monoclinic Y2MgGeO6 in P21/c
functional: DFT (r2SCAN)
total spin moment per formula unit: 0.00 μB

RbNaSc2O4 in P63/mmc
functional: hybrid DFT (HSE06)
total spin moment: 0.00 μB/formula unit

AlVSe2O8 in P21/c
functional: r²SCAN+U+rVV10
total spin moment: 0.00 μB/formula unit

orthorhombic Ca3C3Cl2 in Cmcm
functional: DFT (r2SCAN)
total spin moment: 0.00 μB/formula unit

monoclinic Ti4Cu3Ga2 in C2/m
functional: DFT (r2SCAN)
total magnetic moment: 0.00 μB/formula unit

tetragonal NaMgMn2Se4 in I-4
functional: DFT (r2SCAN)
total spin moment per formula unit: 9.00 μB

Mg2VO4 in C2/m
functional: DFT (r2SCAN)
remark: another spin order may be lower
net moment m per formula unit: 1.00 μ_B

hexagonal manganese disilicide in P6422
functional: MS-PBEl
remark: another spin order may be lower
total spin moment: 1.00 μB/formula unit

tetragonal Nb2Cu2B in P4/m
functional: DFT (r2SCAN)
net magnetic moment: 0.00 μB/formula unit

Fe5Sn in C2/m
functional: HSE12s
net moment m per formula unit: 14.62 μ_B

SrY2ZnO5 in P21/m
functional: r²SCAN+rVV10
magnetic moment per formula unit: 0.00 μB

ThOs2O6 in P21/m
functional: DFT (r2SCAN)
total moment μ_tot: 0.00 μB per formula unit

Y2As in Cmcm
functional: r²SCAN+rVV10
total magnetic moment: 0.67 μB per formula unit

rhombohedral Mn3CoSi4 in R3
functional: DFT-PBEsol
magnetic moment per formula unit: 1.4 μB

tetragonal MnCr3Ga4 in P4/mmm
functional: rMS-RPBEl
remark: another spin order may be lower
total spin moment: 10.05 μB/formula unit

triclinic ZnMn2GaO6 in P1
functional: r²SCAN+U
total spin moment per formula unit: 7.0 μB